{"formula": "Zr4CoZn3", "sg": "P4/mmm", "xc": "r2SCAN meta-GGA", "total magnetic moment per atom [μB/atom]": 0.00}
{"formula": "ordered Sr2Ta0.125Nb0.875O3N", "sg": "Amm2", "xc": "r2SCAN meta-GGA", "total magnetic moment per atom [μB/atom]": 0.00}
{"formula": "V2CrIr9", "sg": "P4/mmm", "xc": "GGA-PBEsol", "total magnetic moment per atom [μB/atom]": 0.11}
{"formula": "Fe3Ge", "sg": "Pm-3m", "case": "+1.6% equibiaxial strain in (001), other strain components zero", "measured": "unstrained Fe3Ge (cubic L1_2 (ε1), Pm-3m): saturation moment per atom 1.65 μB (0 K)", "xc": "GGA-PBEsol", "total magnetic moment per atom [μB/atom]": 1.58}
{"formula": "HfMoNi6", "sg": "P-6m2", "xc": "r2SCAN meta-GGA", "total magnetic moment per atom [μB/atom]": 0.00}
{"formula": "CoPt6In", "sg": "P4/mmm", "case": "under biaxial strain of -0.5% in the (001) plane", "xc": "GGA-PBEsol", "remark": "not the ground state", "total magnetic moment per atom [μB/atom]": 0.40}
{"formula": "Na2Pd3B", "sg": "P6/mmm", "xc": "DFT-LDA", "total magnetic moment per atom [μB/atom]": 0.00}
{"formula": "Eu3S4 (europium(II,III) sulfide)", "sg": "I-43d", "xc": "LAK", "total magnetic moment per atom [μB/atom]": 2.71}
{"formula": "FeRhSe2", "sg": "P-4m2", "xc": "r2SCAN+rVV10", "total magnetic moment per atom [μB/atom]": 0.00}
{"formula": "CuTiF6 (copper(II) hexafluorotitanate)", "sg": "P-1", "xc": "r2SCAN+U", "total magnetic moment per atom [μB/atom]": 0.00}
{"formula": "V2S3 (vanadium(III) sulfide)", "sg": "P21/m", "xc": "r2SCAN meta-GGA", "total magnetic moment per atom [μB/atom]": 0.00}
{"formula": "ThFe3Co2", "sg": "P6/mmm", "xc": "r2SCAN+rVV10", "total magnetic moment per atom [μB/atom]": 1.68}
{"formula": "Hf3FeGa3Ge2", "sg": "P-62m", "xc": "r2SCAN meta-GGA", "total magnetic moment per atom [μB/atom]": 0.00}
{"formula": "CeMg3", "sg": "Fm-3m", "xc": "r2SCAN meta-GGA", "total magnetic moment per atom [μB/atom]": 0.00}
{"formula": "Co3Al2", "sg": "R-3m", "case": "uniaxial strain ε = +0.8% along [0001]", "xc": "r2SCAN meta-GGA", "total magnetic moment per atom [μB/atom]": 0.69}
{"formula": "VWSe2Te2", "sg": "P3m1", "xc": "rVV10", "total magnetic moment per atom [μB/atom]": 0.15}
{"formula": "Ba3Ag3Cd8", "sg": "Immm", "xc": "r2SCAN meta-GGA", "total magnetic moment per atom [μB/atom]": 0.00}
{"formula": "K2TlCeSe4", "sg": "P2/m", "xc": "r2SCAN+rVV10", "total magnetic moment per atom [μB/atom]": 0.09}
{"formula": "BiCrTeO6", "sg": "P-31c", "xc": "r2SCAN+U", "total magnetic moment per atom [μB/atom]": 0.00}
{"formula": "Sn3W(PO4)6", "sg": "R3", "xc": "r2SCAN+rVV10", "total magnetic moment per atom [μB/atom]": 0.00}
{"formula": "PbCu2S2", "sg": "Pnma", "xc": "r2SCAN+rVV10", "total magnetic moment per atom [μB/atom]": 0.00}
{"formula": "MnCo4In", "sg": "F-43m", "xc": "r2SCAN meta-GGA", "total magnetic moment per atom [μB/atom]": 1.80}
{"formula": "CaAs2", "sg": "P21/m", "xc": "r2SCAN+rVV10", "total magnetic moment per atom [μB/atom]": 0.00}
{"formula": "CoCu", "sg": "Pm-3m", "xc": "HSE06 hybrid DFT", "total magnetic moment per atom [μB/atom]": 1.07}
{"formula": "BaRuSbO6", "sg": "P312", "xc": "MS2", "total magnetic moment per atom [μB/atom]": 0.33}
{"formula": "V3S4Se2", "sg": "P3m1", "xc": "r2SCAN+D3(BJ)", "total magnetic moment per atom [μB/atom]": 0.33}
{"formula": "ordered Hf0.2Ti0.8N", "sg": "R-3m", "xc": "r2SCAN meta-GGA", "total magnetic moment per atom [μB/atom]": 0.00}
{"formula": "Ca3ZnZr2Ti2O12", "sg": "P42", "xc": "r2SCAN meta-GGA", "total magnetic moment per atom [μB/atom]": 0.00}
{"formula": "Rb3Ca2USe6", "sg": "C2/m", "xc": "r2SCAN+rVV10", "total magnetic moment per atom [μB/atom]": 0.00}
{"formula": "MnPtZn", "sg": "P-62m", "xc": "r2SCAN meta-GGA", "total magnetic moment per atom [μB/atom]": 0.00}
{"formula": "Co4Ni", "sg": "I4/m", "xc": "optB88-vdW+SOC", "total magnetic moment per atom [μB/atom]": 1.39}
{"formula": "La2MnNi9", "sg": "Cmmm", "xc": "r2SCAN meta-GGA", "total magnetic moment per atom [μB/atom]": 0.54}